Simulation summary

Q: What does r²SCAN+rVV10 give for C22H28N2O2S2 (space group C2, No. 5)?
A: The number of 2p electrons per carbon atom in filled states is 2.8, the occupied C 2p band center relative to the valence band maximum is -5.24 eV, the number of 1s electrons per hydrogen atom in filled states is 0.7, the occupied H 1s band center relative to the valence band maximum is -5.77 eV, the number of 2p electrons per oxygen atom in filled states is 4.3 and the occupied O 2p band center relative to the valence band maximum is -4.17 eV.

Q: What does r2SCAN meta-GGA give for Y3MgRhIr2Zn2 (space group Amm2, No. 38)?
A: The number of 3d electrons per zinc atom in filled states is 10 and the DOS-weighted average of E − EF over occupied Zn 3d states is -7.25 eV.

Q: What does r2SCAN meta-GGA give for Co4Ga3Ge (space group R3)?
A: The number of 3d electrons per cobalt atom in filled states is 7.9, the DOS-weighted average of E − EF over occupied Co 3d states is -1.74 eV, the number of 4s electrons per gallium atom in filled states is 1.1, the DOS-weighted average of E − EF over occupied Ga 4s states is -6.95 eV, the number of 4p electrons per gallium atom in filled states is 2.3 and the DOS-weighted average of E − EF over occupied Ga 4p states is -4.16 eV.

Task: estimate the r2SCAN meta-GGA result for Sc3Pd3Zn2 (space group P63/mcm).
Answer: number of 3d electrons per scandium atom in filled states 1.8, DOS-weighted average of E − EF over occupied Sc 3d states -1.93 eV, number of 4d electrons per palladium atom in filled states 9.4, DOS-weighted average of E − EF over occupied Pd 4d states -3.65 eV, number of 3d electrons per zinc atom in filled states 10 and DOS-weighted average of E − EF over occupied Zn 3d states -7.35 eV

Q: What does r²SCAN+U+rVV10 give for CsV2Br6 (space group C2/m, No. 12)?
A: The number of 5p electrons per cesium atom in filled states is 6.0, the DOS-weighted average of E − EF over occupied Cs 5p states is -8.24 eV, the number of 3d electrons per vanadium atom in filled states is 3.5, the DOS-weighted average of E − EF over occupied V 3d states is -1.76 eV, the number of 4p electrons per bromine atom in filled states is 5.5 and the DOS-weighted average of E − EF over occupied Br 4p states is -3.03 eV.

Task: estimate the r2SCAN meta-GGA result for Li2Mn2As2H (space group I4/mmm).
Answer: number of 1s electrons per hydrogen atom in filled states 1.4 and DOS-weighted average of E − EF over occupied H 1s states -6.74 eV

Task: estimate the r²SCAN+rVV10 result for KYCu2Sb2 (space group P-3m1, No. 164).
Answer: number of 5s electrons per antimony atom in filled states 1.6, DOS-weighted average of E − EF over occupied Sb 5s states -9.79 eV, number of 5p electrons per antimony atom in filled states 4.2 and DOS-weighted average of E − EF over occupied Sb 5p states -2.83 eV

Task: estimate the r²SCAN+rVV10 result for RbCaAcCl6 (space group P-31c, No. 163).
Answer: number of 4p electrons per rubidium atom in filled states 6.0, occupied Rb 4p band center relative to the valence band maximum -7.93 eV, number of 6d electrons per actinium atom in filled states 1.5, number of 5f electrons per actinium atom in filled states 0.5, occupied Ac 5f band center relative to the valence band maximum -0.69 eV and number of 3p electrons per chlorine atom in filled states 5.6

Task: estimate the r2SCAN meta-GGA result for Ti4Ta2Ga3C3 (space group C2/c, No. 15).
Answer: number of 4p electrons per gallium atom in filled states 2.3, DOS-weighted average of E − EF over occupied Ga 4p states -2.82 eV, number of 2p electrons per carbon atom in filled states 3.3 and DOS-weighted average of E − EF over occupied C 2p states -4.10 eV

Task: estimate the r²SCAN+rVV10 result for Ra3MnN3 (space group P63/m, No. 176).
Answer: number of 3d electrons per manganese atom in filled states 5.3, DOS-weighted average of E − EF over occupied Mn 3d states -3.38 eV, number of 2p electrons per nitrogen atom in filled states 4.3 and DOS-weighted average of E − EF over occupied N 2p states -3.41 eV

Q: What does r2SCAN meta-GGA give for Rb4CdSi2O7 (space group P-1, No. 2)?
A: The number of 2p electrons per oxygen atom in filled states is 5.2 and the occupied O 2p band center relative to the valence band maximum is -2.21 eV.

Task: estimate the r²SCAN+U result for TlTi2F7 (space group Cmmm, No. 65).
Answer: number of 2p electrons per fluorine atom in filled states 5.6 and occupied F 2p band center relative to the valence band maximum -5.61 eV